Simulation summary

* rorisite (CaFCl) in P4/nmm, tetragonal: PBE unit cell volume 107.0 Å³, number of formula units Z 2, volume per atom 17.83 Å³
* Ti-Ni-Cu compound TiNiCu in I4mm, tetragonal: MACE-MPA-0 (machine-learned potential) volume of the unit cell 78.72 Å³, number of formula units Z 2